VAu (P21/m), (010) surface, 5.5 Å film / WC / work function: 4.12 eV
(103) Co2TbB2 surface (I4/mmm), Co-terminated, with TbB2 beneath / r²SCAN / work function: 3.92 eV
NbPd$_{2}$, slab cut parallel to the (110) plane, thickness ≈ 9 Å, Hf substituted for the outermost Nb / vdW-DF3-opt1 / work function: 4.52 eV
(10$\bar{1}$2) trigonal Sc$_{4}$Hf$_{2}$Tc$_{3}$Al$_{3}$ surface (P$\bar{3}$m1) / r²SCAN / work function: 3.27 eV
(0001) hexagonal CaAs surface (P$\bar{6}$2m), As termination above 3 Ca / r²SCAN+rVV10 / work function: 3.19 eV
(10$\bar{1}$1) WC-type ZrSe surface (P$\bar{6}$m2), Zr termination above Se / r²SCAN / work function: 2.90 eV
(110) filled β-manganese Mo$_{3}$Co$_{2}$N surface, Mo termination above Mo$_{2}$N$_{2}$ / r²SCAN / work function: 3.71 eV
(100) orthorhombic TaNiP surface (Pnma), Ta termination above Ni / r²SCAN / work function: 3.77 eV
(001) tetragonal Mn$_{3}$Co surface (I4/mmm), Mn termination above Co / r²SCAN / work function: 3.55 eV
(001) tetragonal ZrAu$_{2}$ surface (I4/mmm), Au termination above Zr / r²SCAN / work function: 5.14 eV
(10$\bar{1}$) monoclinic Nd$_{5}$CSe$_{4}$ surface (C2/m) / r²SCAN / work function: 2.52 eV
(10$\bar{1}$0) hexagonal Hf$_{3}$Nb$_{2}$Ga$_{3}$ surface (P6$_{3}$/mcm), Ga termination above Nb / r²SCAN / work function: 4.80 eV
(101) monoclinic LiSc$_{4}$Se$_{5}$S surface (C2/m) / r²SCAN / work function: 3.84 eV
(021) orthorhombic CaPt$_{3}$O$_{6}$ surface (Immm) / r²SCAN / work function: 5.77 eV
(10$\bar{1}$2) hexagonal Hf$_{3}$SiN$_{2}$ surface (P6$_{3}$/mmc) / r²SCAN / work function: 3.59 eV
(0001) hexagonal ordered LaNiSb$_{0.5}$As$_{0.5}$ surface (P$\bar{6}$m2), half a plane of La termination above NiSb / r²SCAN / work function: 1.75 eV
(0001) hexagonal Hf$_{5}$NiSn$_{3}$ surface (P6$_{3}$/mcm), Hf$_{2}$Ni termination above Hf$_{3}$Sn$_{3}$ / r²SCAN / work function: 3.22 eV
(100) monoclinic Mo$_{5}$Ag surface (P2/m), 8.0 Å thick film / r²SCAN / work function: 3.96 eV
(11$\bar{2}$0) trigonal PdCu$_{2}$Be$_{3}$ surface (P$\bar{3}$m1) / r²SCAN / work function: 5.02 eV
(11$\bar{2}$0) rhombohedral Fe$_{4}$Zn surface (R$\bar{3}$m) / r²SCAN / work function: 4.68 eV
(110) monoclinic Ni$_{19}$Ge$_{12}$ surface (C2), Ni$_{6}$Ge$_{2}$ termination above 2 Ge / r²SCAN / work function: 4.91 eV
(101) tetragonal Rh$_{4}$Zn$_{2}$AlSn surface (P4/mmm), 2 Zn termination above 2 Rh / r²SCAN / work function: 4.28 eV
La2Pd2In (P4/mbm), (100) surface, 11.7 Å film / r²SCAN / work function: 2.77 eV
ThCu2Sn (P63/mmc), (11-20) surface / r²SCAN / work function: 3.90 eV
ZnPdGaO4 (C2/m), (11-1) surface, ending in Zn over PdGaO4 / r²SCAN / work function: 5.10 eV
La$_{3}$In$_{2}$, slab cut parallel to the (010) plane, thickness ≈ 7 Å, Pb substituted for the outermost In / HSE06 / work function: 4.03 eV
(001) orthorhombic Sr$_{2}$In$_{3}$Bi$_{3}$ surface (Pmmm), In termination above Sr / r²SCAN+rVV10 / work function: 2.53 eV
(110) ZnTi2B2 surface (Cmmm), B-terminated, with Ti beneath / r²SCAN / work function: 4.46 eV
cubic perovskite CaNbO3 (Pm-3m), (100) surface / r²SCAN+rVV10 / work function: 2.84 eV
Mo5Ge3 (I4/mcm), (100) surface / r²SCAN / work function: 4.05 eV
(20$\bar{1}$) monoclinic ScZr$_{5}$N$_{4}$ surface (C2/m), Zr termination above 2 N, Zr and Sc / r²SCAN / work function: 3.76 eV
(001) tetragonal SrPd$_{2}$Si$_{2}$ surface (I4/mmm), Sr termination above Si / r²SCAN / work function: 2.45 eV